DFT results

Crystal, Space group, Functional, Remark, Pugh's ductility index (B/G), Speed of sound (longitudinal) [km/s], Transverse wave speed cT [km/s], Mean acoustic wave velocity [km/s], Debye temperature θD [K], Minimum lattice thermal conductivity [W m-1 K-1]
Y₂NiAl₇, I4₁md, r2SCAN, "metallic, and in good metals electrons carry most of the heat", 1.81, 6.39, 3.60, 4.01, 450, 1.1
La₂MnRh₄Ge₃, P4̄m2, r2SCAN, "metallic, and in good metals electrons carry most of the heat", 3.24, 4.69, 2.19, 2.47, 278, 0.72
C₁₃H₁₅BrO₃, P2₁, r2SCAN+rVV10, -, 2.38, 3.29, 1.71, 1.91, 267, 0.82
C₆H₆CdINO₃, P1̄, r2SCAN+rVV10, -, 2.56, 3.08, 1.56, 1.75, 224, 0.64